Task: estimate the r2SCAN result for La8RuRh2 (C2/m, monoclinic).
Answer: electron occupation of the 5d subshell per lanthanum atom 2.1, centroid of the occupied La 5d PDOS (E_F = 0) -1.54 eV, electron occupation of the 4f subshell per lanthanum atom 0.2, centroid of the occupied La 4f PDOS (E_F = 0) -1.78 eV, electron occupation of the 4d subshell per ruthenium atom 7.4 and centroid of the occupied Ru 4d PDOS (E_F = 0) -2.32 eV

Q: What does r2SCAN+rVV10 give for TlGeAsTe3 (P2_1/m, monoclinic)?
A: The electron occupation of the 6s subshell per thallium atom is 1.9, the mean energy of the filled thallium 6s states measured from the valence band edge is -5.51 eV, the electron occupation of the 6p subshell per thallium atom is 1.2, the mean energy of the filled thallium 6p states measured from the valence band edge is -4.49 eV, the electron occupation of the 4s subshell per germanium atom is 1.7 and the mean energy of the filled germanium 4s states measured from the valence band edge is -7.76 eV.

Task: estimate the r2SCAN+rVV10 result for La4Bi2SbN2 (C2/m, monoclinic).
Answer: electron occupation of the 5d subshell per lanthanum atom 1.8, centroid of the occupied La 5d PDOS (E_F = 0) -2.50 eV, electron occupation of the 4f subshell per lanthanum atom 0.2, centroid of the occupied La 4f PDOS (E_F = 0) -1.70 eV, electron occupation of the 6s subshell per bismuth atom 1.7 and centroid of the occupied Bi 6s PDOS (E_F = 0) -10.26 eV

Q: What does r2SCAN give for Mg3Rh (P6_3/mmc, hexagonal)?
A: The electron occupation of the 4d subshell per rhodium atom is 9.1 and the centroid of the occupied Rh 4d PDOS (E_F = 0) is -2.11 eV.

Task: estimate the r2SCAN+rVV10 result for BaPtBiSb (Cmcm, orthorhombic).
Answer: electron occupation of the 5p subshell per barium atom 6.0, centroid of the occupied Ba 5p PDOS (E_F = 0) -13.99 eV, electron occupation of the 5d subshell per platinum atom 9.1, centroid of the occupied Pt 5d PDOS (E_F = 0) -3.65 eV, electron occupation of the 6s subshell per bismuth atom 1.8 and centroid of the occupied Bi 6s PDOS (E_F = 0) -11.05 eV

Q: What does r2SCAN give for CsNa3PbO4 (P-1, triclinic)?
A: The electron occupation of the 5p subshell per cesium atom is 5.9, the mean energy of the filled cesium 5p states measured from the valence band edge is -7.07 eV, the electron occupation of the 6s subshell per lead atom is 1.1, the mean energy of the filled lead 6s states measured from the valence band edge is -6.66 eV, the electron occupation of the 6p subshell per lead atom is 1.1 and the mean energy of the filled lead 6p states measured from the valence band edge is -1.96 eV.

Q: What does r2SCAN give for BaAg3Cd2 (P6/mmm, hexagonal)?
A: The electron occupation of the 5p subshell per barium atom is 6.0, the centroid of the occupied Ba 5p PDOS (E_F = 0) is -14.21 eV, the electron occupation of the 4d subshell per silver atom is 9.9, the centroid of the occupied Ag 4d PDOS (E_F = 0) is -4.89 eV, the electron occupation of the 4d subshell per cadmium atom is 10 and the centroid of the occupied Cd 4d PDOS (E_F = 0) is -9.25 eV.

Q: What does r2SCAN give for La10Ge3P3 (P-62m)?
A: The electron occupation of the 4p subshell per germanium atom is 3.0, the centroid of the occupied Ge 4p PDOS (E_F = 0) is -1.68 eV, the electron occupation of the 3p subshell per phosphorus atom is 3.7 and the centroid of the occupied P 3p PDOS (E_F = 0) is -2.80 eV.

Q: What does r2SCAN give for V3P2 (P4/m)?
A: The electron occupation of the 3d subshell per vanadium atom is 4.1, the centroid of the occupied V 3d PDOS (E_F = 0) is -2.17 eV, the electron occupation of the 3p subshell per phosphorus atom is 3.7 and the centroid of the occupied P 3p PDOS (E_F = 0) is -4.53 eV.

Q: What does r2SCAN give for Th4AmO10 (I4/mmm)?
A: The electron occupation of the 6d subshell per thorium atom is 1.3, the centroid of the occupied Th 6d PDOS (E_F = 0) is -3.49 eV, the electron occupation of the 5f subshell per thorium atom is 0.6, the centroid of the occupied Th 5f PDOS (E_F = 0) is -2.18 eV, the electron occupation of the 6d subshell per americium atom is 1.2 and the centroid of the occupied Am 6d PDOS (E_F = 0) is -3.50 eV.

Q: What does r2SCAN give for La2CoPtGe4 (Amm2, orthorhombic)?
A: The electron occupation of the 5d subshell per lanthanum atom is 2.2, the centroid of the occupied La 5d PDOS (E_F = 0) is -2.72 eV, the electron occupation of the 4f subshell per lanthanum atom is 0.2, the centroid of the occupied La 4f PDOS (E_F = 0) is -1.83 eV, the electron occupation of the 3d subshell per cobalt atom is 7.9 and the centroid of the occupied Co 3d PDOS (E_F = 0) is -1.78 eV.

Q: What does r2SCAN give for CaIrGe (P21/c)?
A: The electron occupation of the 5d subshell per iridium atom is 8.4, the centroid of the occupied Ir 5d PDOS (E_F = 0) is -2.49 eV, the electron occupation of the 4s subshell per germanium atom is 1.5, the centroid of the occupied Ge 4s PDOS (E_F = 0) is -9.09 eV, the electron occupation of the 4p subshell per germanium atom is 3.2 and the centroid of the occupied Ge 4p PDOS (E_F = 0) is -3.40 eV.

Task: estimate the r2SCAN+rVV10 result for NiPtBi4 (P2_1/c, monoclinic).
Answer: electron occupation of the 6p subshell per bismuth atom 3.2 and centroid of the occupied Bi 6p PDOS (E_F = 0) -2.98 eV

Task: estimate the r2SCAN+rVV10 result for ordered BaTe0.75Se0.25 (Pmmm, orthorhombic).
Answer: electron occupation of the 4p subshell per selenium atom 5.5 and mean energy of the filled selenium 4p states measured from the valence band edge -1.11 eV

Task: estimate the r2SCAN result for Li3La3InSi2 (P-62m).
Answer: electron occupation of the 5p subshell per indium atom 2.7, centroid of the occupied In 5p PDOS (E_F = 0) -0.83 eV, electron occupation of the 3p subshell per silicon atom 3.3 and centroid of the occupied Si 3p PDOS (E_F = 0) -1.22 eV

Q: What does r2SCAN give for K2FeS2F (P-3m1, trigonal)?
A: The electron occupation of the 2p subshell per fluorine atom is 5.8 and the mean energy of the filled fluorine 2p states measured from the valence band edge is -4.48 eV.

Q: What does r2SCAN give for La3Pt2Si4 (C2/m, monoclinic)?
A: The electron occupation of the 3p subshell per silicon atom is 2.9 and the centroid of the occupied Si 3p PDOS (E_F = 0) is -2.93 eV.

Q: What does r2SCAN give for Nb2Ge (Pnma, orthorhombic)?
A: The electron occupation of the 4d subshell per niobium atom is 4.3, the centroid of the occupied Nb 4d PDOS (E_F = 0) is -2.42 eV, the electron occupation of the 4s subshell per germanium atom is 1.2, the centroid of the occupied Ge 4s PDOS (E_F = 0) is -9.69 eV, the electron occupation of the 4p subshell per germanium atom is 2.9 and the centroid of the occupied Ge 4p PDOS (E_F = 0) is -3.67 eV.

Task: estimate the r2SCAN+rVV10 result for Rb3BiU3Se8 (R-3m, rhombohedral).
Answer: electron occupation of the 5f subshell per uranium atom 3.0, centroid of the occupied U 5f PDOS (E_F = 0) -0.78 eV, electron occupation of the 4p subshell per selenium atom 4.6 and centroid of the occupied Se 4p PDOS (E_F = 0) -3.23 eV

Q: What does r2SCAN give for As2Te2O9 (Cc, monoclinic)?
A: The electron occupation of the 5p subshell per tellurium atom is 1.8, the mean energy of the filled tellurium 5p states measured from the valence band edge is -5.07 eV, the electron occupation of the 2p subshell per oxygen atom is 4.9 and the mean energy of the filled oxygen 2p states measured from the valence band edge is -2.97 eV.

Q: What does r2SCAN give for KLa(NH2)4 (C2/c)?
A: The electron occupation of the 2p subshell per nitrogen atom is 4.3, the mean energy of the filled nitrogen 2p states measured from the valence band edge is -2.64 eV, the electron occupation of the 1s subshell per hydrogen atom is 0.4 and the mean energy of the filled hydrogen 1s states measured from the valence band edge is -5.63 eV.

Q: What does r2SCAN give for YTiMnGe2 (I-4m2, tetragonal)?
A: The electron occupation of the 4d subshell per yttrium atom is 2.1, the centroid of the occupied Y 4d PDOS (E_F = 0) is -2.55 eV, the electron occupation of the 3d subshell per titanium atom is 3.0, the centroid of the occupied Ti 3d PDOS (E_F = 0) is -1.55 eV, the electron occupation of the 3d subshell per manganese atom is 5.7 and the centroid of the occupied Mn 3d PDOS (E_F = 0) is -2.55 eV.

Q: What does r2SCAN give for Ce2US6 (Immm, orthorhombic)?
A: The electron occupation of the 3p subshell per sulfur atom is 4.4 and the mean energy of the filled sulfur 3p states measured from the valence band edge is -2.65 eV.

Q: What does r2SCAN give for LaY2Pt (Pnma, orthorhombic)?
A: The electron occupation of the 5d subshell per lanthanum atom is 2.4, the centroid of the occupied La 5d PDOS (E_F = 0) is -1.56 eV, the electron occupation of the 4f subshell per lanthanum atom is 0.1, the centroid of the occupied La 4f PDOS (E_F = 0) is -1.81 eV, the electron occupation of the 4d subshell per yttrium atom is 1.9 and the centroid of the occupied Y 4d PDOS (E_F = 0) is -1.55 eV.

Q: What does r2SCAN give for chromous phosphide (Cr3P2) (Pnma, orthorhombic)?
A: The electron occupation of the 3d subshell per chromium atom is 5.1, the centroid of the occupied Cr 3d PDOS (E_F = 0) is -2.32 eV, the electron occupation of the 3p subshell per phosphorus atom is 3.8 and the centroid of the occupied P 3p PDOS (E_F = 0) is -4.37 eV.

Task: estimate the r2SCAN result for Gd2UO6 (Immm).
Answer: electron occupation of the 5d subshell per gadolinium atom 1.1, mean energy of the filled gadolinium 5d states measured from the valence band edge -2.93 eV, electron occupation of the 4f subshell per gadolinium atom 7.1, mean energy of the filled gadolinium 4f states measured from the valence band edge -2.25 eV, electron occupation of the 6d subshell per uranium atom 1.5 and mean energy of the filled uranium 6d states measured from the valence band edge -3.79 eV

Q: What does r2SCAN+U give for Ba8Mn8O23 (Amm2, orthorhombic)?
A: The electron occupation of the 5p subshell per barium atom is 5.9, the mean energy of the filled barium 5p states measured from the valence band edge is -10.95 eV, the electron occupation of the 3d subshell per manganese atom is 4.9, the mean energy of the filled manganese 3d states measured from the valence band edge is -3.75 eV, the electron occupation of the 2p subshell per oxygen atom is 5.1 and the mean energy of the filled oxygen 2p states measured from the valence band edge is -2.51 eV.

Q: What does r2SCAN give for CsPaB2O6 (Pmn2_1, orthorhombic)?
A: The electron occupation of the 5p subshell per cesium atom is 6.0, the mean energy of the filled cesium 5p states measured from the valence band edge is -6.52 eV, the electron occupation of the 6d subshell per protactinium atom is 1.6, the mean energy of the filled protactinium 6d states measured from the valence band edge is -3.14 eV, the electron occupation of the 5f subshell per protactinium atom is 1.5 and the mean energy of the filled protactinium 5f states measured from the valence band edge is -1.82 eV.

Task: estimate the r2SCAN result for CuHfZrS4 (Imma, orthorhombic).
Answer: electron occupation of the 3d subshell per copper atom 9.7, centroid of the occupied Cu 3d PDOS (E_F = 0) -2.76 eV, electron occupation of the 5d subshell per hafnium atom 2.7, electron occupation of the 4d subshell per zirconium atom 2.8, electron occupation of the 3p subshell per sulfur atom 4.7 and centroid of the occupied S 3p PDOS (E_F = 0) -4.61 eV

Task: estimate the r2SCAN result for Ba3Ga2Ge4 (C2/m, monoclinic).
Answer: electron occupation of the 4s subshell per germanium atom 1.4, centroid of the occupied Ge 4s PDOS (E_F = 0) -8.64 eV, electron occupation of the 4p subshell per germanium atom 3.2 and centroid of the occupied Ge 4p PDOS (E_F = 0) -2.79 eV

Task: estimate the r2SCAN result for Ni6Zn5In (Immm, orthorhombic).
Answer: electron occupation of the 3d subshell per nickel atom 9.0, centroid of the occupied Ni 3d PDOS (E_F = 0) -1.80 eV, electron occupation of the 3d subshell per zinc atom 10, centroid of the occupied Zn 3d PDOS (E_F = 0) -7.48 eV, electron occupation of the 5s subshell per indium atom 1.4 and centroid of the occupied In 5s PDOS (E_F = 0) -6.96 eV

Task: estimate the r2SCAN result for Hf3InCN (P-3m1, trigonal).
Answer: electron occupation of the 2p subshell per carbon atom 3.3, centroid of the occupied C 2p PDOS (E_F = 0) -3.50 eV, electron occupation of the 2p subshell per nitrogen atom 4.1 and centroid of the occupied N 2p PDOS (E_F = 0) -5.77 eV